DFT results

tetragonal Ti4MoGe3 in I4/mcm by r2SCAN meta-GGA → Ti 3d orbital occupancy per atom 2.9, mean energy of the filled titanium 3d states measured from the Fermi level -1.64 eV, Mo 4d orbital occupancy per atom 5.3, mean energy of the filled molybdenum 4d states measured from the Fermi level -2.54 eV, Ge 4s orbital occupancy per atom 1.3, mean energy of the filled germanium 4s states measured from the Fermi level -9.30 eV
hexagonal SnNb3Se6 in P6_322 by r2SCAN meta-GGA → Sn 5s orbital occupancy per atom 1.9, mean energy of the filled tin 5s states measured from the Fermi level -6.13 eV, Sn 5p orbital occupancy per atom 1.7, Nb 4d orbital occupancy per atom 4.2, mean energy of the filled niobium 4d states measured from the Fermi level -2.58 eV, Se 4p orbital occupancy per atom 4.4
triclinic C10H14Cl2CoN2O2 in P-1 by r2SCAN+rVV10 → C 2p orbital occupancy per atom 2.9, barycentre of the filled part of the C 2p band referenced to the valence band edge Ev -5.68 eV, O 2p orbital occupancy per atom 5.0, barycentre of the filled part of the O 2p band referenced to the valence band edge Ev -5.78 eV, Cl 3p orbital occupancy per atom 5.7, barycentre of the filled part of the Cl 3p band referenced to the valence band edge Ev -2.30 eV
tetragonal Sr2Pt4Ga3As in P-4m2 by r2SCAN meta-GGA → Pt 5d orbital occupancy per atom 9.1, mean energy of the filled platinum 5d states measured from the Fermi level -3.54 eV, Ga 4s orbital occupancy per atom 1.4, mean energy of the filled gallium 4s states measured from the Fermi level -6.78 eV, Ga 4p orbital occupancy per atom 2.3, mean energy of the filled gallium 4p states measured from the Fermi level -3.40 eV